First-principles data

* Sr$_{3}$Ni$_{6}$As$_{4}$P$_{2}$ in Immm: r²SCAN field gradient Vzz (As) 7.78 ×10²¹ V/m², field gradient's asymmetry (As) 0.10, quadrupole coupling size (As) 58.5 MHz, highest NQR line (As) 29.3 MHz, field gradient Vzz (P) 5.05 ×10²¹ V/m², field gradient's asymmetry (P) 0.23
* ordered In$_{0.5}$Ga$_{0.25}$Al$_{0.25}$Te in C2: HSE computed least direct gap 0.91 eV, computed band gap with spin-orbit coupling 0.71 eV, computed least direct gap with spin-orbit coupling 0.80 eV
* SrV$_{2}$O$_{6}$(100)/AlNbO$_{4}$(001) interface: r²SCAN+rVV10 work of separation 0.29 J/m², shortest distance across 1.99 Å, interface dipole -0.66 eV
* nickel impurity on the Ti site at the 4H-SiC(0001)/Ti$_{3}$SiC$_{2}$(0001) interface, 3.05 × 10¹⁴ atoms per square centimeter: r²SCAN (remark: an idealized interface; this method failed its lab check on Si and Ge) energy relative to the main interface site (in place of Ti, in the first atomic layer of Ti3SiC2) 0.00 eV, energy relative to the main interface site (in place of Ti, in the interior of Ti3SiC2) -0.19 eV
* Gd4Cu2O in I4/mmm: r²SCAN largest spin moment within a sphere 7.10 μB, best other order less best altermagnet -26 meV per magnetic atom
* potassium barium telluride K$_{8}$BaTe$_{6}$ in I-42m: r²SCAN+rVV10 plasma frequency 2.22 eV, rms Fermi velocity 4.30 ×10⁵ m/s, resistivity times mean free path 109 ×10⁻¹⁶ Ω m², lowest plasma frequency 0.41 eV, highest plasma frequency 3.79 eV, resistivity times mean free path along best axis 50.5 ×10⁻¹⁶ Ω m²
* D019 Ti$_{3}$In in P6$_{3}$/mmc, uniaxially strained by -1% along [1-100]: GGA-PBEsol computed band gap 0.00 eV
* ScGe$_{2}$TaO$_{8}$ in I-4m2: r²SCAN (remark: signs depend on the cell's orientation) piezoelectric strain coefficient (d15) -6.6 pC/N, piezoelectric strain coefficient (d31) -0.8 pC/N
* strontium technetium oxide SrTcO$_{3}$ in C2/m, (110) slab, t$_{film}$ = 10.4 Å: MACE-MPA-0+D3(BJ) (machine-learned potential) surface energy 0.98 J/m2
* strontium indium oxide SrIn$_{5}$O$_{8}$ in F-43m: WC density of states within about 0.4 eV of the Fermi level 0.090 states/eV per atom
* langasite-type Ba$_{3}$Ga$_{2}$Ge$_{4}$O$_{14}$: r²SCAN shifted to the HSE06 gap onset of direct absorption at 1 per μm 4.83 eV, computed onset above band gap 0.55 eV, onset of direct absorption at 10 per μm 5.95 eV, direct absorption at 589 nm 0.00 per μm, efficiency of an ideal solar cell 0.5 μm thick by direct absorption 0.0 %
* BaTiO3 in C2221, N on O's site, site 8c at 0.25 0.08 0.08, in the growth that favours it most: r²SCAN with HSE06 band edges (remark: further charges may be stable) formation energy with Fermi level in mid gap 1.75 eV
* SrV$_{0.75}$Nb$_{0.25}$O$_{3}$ in Pm-3m, configurationally random alloy: r²SCAN+U mean nearest neighbour distances (V–O) 1.96 Å, mean nearest neighbour distances (Nb–O) 1.97 Å
* Sc$_{2}$HCl$_{2}$ in C2/m: r²SCAN density 2.81 g/cm³, energy above competing phases 1 meV/atom, cohesive energy 4.20 eV/atom, states at Fermi level 0.35 per eV per atom
* (111) cubic double perovskite NaBa$_{2}$OsO$_{6}$ surface, outermost layer half a layer of Na, subsurface Ba: r²SCAN outer atoms move out from slab middle (Na) -0.08 Å
* Al$_{6}$SbAs$_{5}$ in R3: HSE computed smallest direct gap 2.138 eV, shear modulus (Hill average) 41.12 GPa, Young's modulus (Hill average) 103.6 GPa, elastic constant C11 132.1 GPa, elastic constant C12 48.13 GPa, elastic constant C13 34.02 GPa
* BaCdAsF in P4/nmm, holes: r²SCAN + SOC Seebeck coefficient at 300 K (doping 1e+18 per cm³) 497 μV/K, Seebeck coefficient at 300 K (doping 1e+19 per cm³) 302 μV/K, Seebeck coefficient at 300 K (doping 1e+20 per cm³) 130 μV/K, Seebeck coefficient at 300 K (doping 1e+21 per cm³) 47 μV/K
* MgCd4Se5 in R3m, (01-120) surface, ending in MgCd4Se5 over MgCd4Se5, from the bulk band edges: HSE surface ionization energy 6.28 eV
* HfCoPt$_{2}$ intermetallic in I4/mmm: r²SCAN unscreened plasma energy of free electrons 4.62 eV, least unscreened plasma energy over polarisations 4.13 eV, lowest plasmon 14.43 eV, sunlight absorbed by an opaque piece 47 %, daylight through a 10 nm film 20 %, width of hyperbolic range 0.00 eV
* sodium cerium titanium oxide NaCeTi$_{2}$O$_{6}$ in Pmn2$_{1}$: HSE sizes of the largest moments within atomic spheres (Ce) 0.92 μB
* B-type yttrium oxide, Zr on the Y site, Wyckoff 4i, at 0.47 0 0.19 in direct coordinates: r²SCAN with HSE06 band edges (remark: further charges may be stable) unpaired electrons (charge +1) 0.00, unpaired electrons (charge 0) 1
* barium scandium sulfide BaSc$_{2}$S$_{4}$ in Pnma, holes: HSE06 + SOC highest power factor over relaxation time (300 K) 5.3 ×10¹⁰ W/(m K² s), highest power factor over relaxation time (600 K) 16 ×10¹⁰ W/(m K² s), highest power factor over relaxation time (900 K) 27 ×10¹⁰ W/(m K² s)
* silver gallium sulfide Ag$_{3}$GaS$_{3}$ in P2$_{1}$/c: r²SCAN mean Bader charge (Ag) 0.41 e, mean Bader charge (Ga) 1.31 e, mean Bader charge (S) -0.85 e
* ordered Hf$_{0.5}$Zr$_{0.5}$O$_{2}$ in I4$_{1}$md, temperature: 300 K: r²SCAN lattice thermal conductivity 3.0 W/(m K), isotopically pure lattice thermal conductivity 3.0 W/(m K), lattice thermal conductivity in 100 nm grains 2.9 W/(m K), lattice thermal diffusivity 1.1 mm²/s, isochoric heat capacity 2.81 MJ/(m³ K), heat capacity weighted anharmonic linewidth percent of frequency 6.9
* TiMnRu$_{2}$ intermetallic in P4/mmm: r²SCAN mean interband ε2 from 800 to 2500 nm 32
* HoBO3 in R-3c, No. 167: HSE (remark: 4f levels left out) computed band gap 7.00 eV
* YVRu$_{2}$ intermetallic in P4/mmm: r²SCAN interband ε2 (0.5 eV) 49, interband ε2 (0.75 eV) 33, interband ε2 (1 eV) 31, interband ε2 (1.25 eV) 42, interband ε2 (1.5 eV) 43, interband ε2 (2 eV) 36
* CaCuHg2F8 in P-1: r²SCAN shifted to the HSE06 gap refractive index at 589 nm (at 40° from b) 1.61, refractive index at 589 nm (at 36° from c) 1.64, refractive index at 589 nm (at 44° from a) 1.66
* terbium aluminum borate in R32: r²SCAN electron Frohlich coupling 6.03, mean longitudinal polar phonon 68 meV
* Cs$_{2}$SeCl$_{2}$F$_{4}$ in I4/mmm: r²SCAN+rVV10 energy above hull 36 meV/atom, cohesive energy 3.26 eV/atom, density 4.05 g/cm³
* platinum tin telluride PtSnTe in P2$_{1}$3: r²SCAN electrons per atom (filled shells, Te 5s) 1.8, band centre from the valence band top (filled shells, Te 5s) -11.79 eV, electrons per atom (filled shells, Te 5p) 4.2, band centre from the valence band top (filled shells, Te 5p) -3.49 eV
* Ba2LaMoO6 in C2/m: r²SCAN+U distance to the next valence band of its spin 1.56 eV